Simulation summary

Within SevenNet-0 (machine-learned potential), CdHgSe₂ in P4̄m2, tetragonal is found to have a unit cell volume of 121.9 Å³ and a number of atoms in the cell of 4. Within vdW-DF3-opt2, 1T-NiTe2 in P-3m1 is found to have a unit cell volume of 67.56 Å³ and a number of formula units Z of 1. Within DFT (PBE), rocksalt lanthanum arsenide is found to have a unit cell volume of 237.8 Å³, a number of atoms in the cell of 8 and a volume per atom of 29.72 Å³. Within r2SCAN meta-GGA, Sm₂Sc₂SnSiO in C2/m, monoclinic is found to have a unit cell volume (28 atoms) of 601.7 Å³. CsKTlTaSe₄ in I222, orthorhombic was studied in MACE-MPA-0+D3(BJ) (machine-learned potential), where its unit cell volume (Z = 2) equals 527.8 Å³. Within r2SCAN+rVV10, Rb₃BiBr₆ in R3̄, rhombohedral is found to have a unit cell volume (hexagonal axes) of 1222 Å³ and a number of formula units Z of 3. Within HSE06 hybrid DFT, In₃BAsSb₃ in R3m, rhombohedral is found to have a unit cell volume (hexagonal axes) of 696.8 Å³ and a number of atoms in the cell of 24. Zr₃Mo₃SiC₅ in R3m, rhombohedral was studied in r2SCAN meta-GGA, where its unit cell volume (hexagonal axes) equals 442.1 Å³, its number of formula units Z equals 3 and its volume per atom equals 12.28 Å³. Within r2SCAN+rVV10, WMoS₄ in Pnma, orthorhombic is found to have a unit cell volume (24 atoms) of 434.2 Å³. RbGeO₆I in P312, trigonal was studied in DFT (PBEsol), where its unit cell volume equals 141.2 Å³ and its number of atoms in the cell equals 9. Within DFT-LDA, HgZnS2 in Pmn21 is found to have a unit cell volume of 171.7 Å³ and a number of formula units Z of 2. AuCuIn2 in P-6m2 was studied in HSE06 hybrid DFT, where its unit cell volume (4 atoms) equals 78.68 Å³. Within r2SCAN meta-GGA, TaRuP in Pnma, orthorhombic is found to have a unit cell volume of 167.4 Å³ and a number of atoms in the cell of 12. Within DFT (PBE), TiZrO₄ in P4̄m2, tetragonal is found to have a unit cell volume of 65.19 Å³ and a number of atoms in the cell of 6. Within r2SCAN meta-GGA, TiRuO₃ in P2₁/m, monoclinic is found to have a unit cell volume of 116.0 Å³, a number of formula units Z of 2 and a volume per atom of 11.60 Å³. Nb₃TiC₂N₂ in P3m1, trigonal was studied in r2SCAN meta-GGA, where its unit cell volume (Z = 1) equals 85.54 Å³.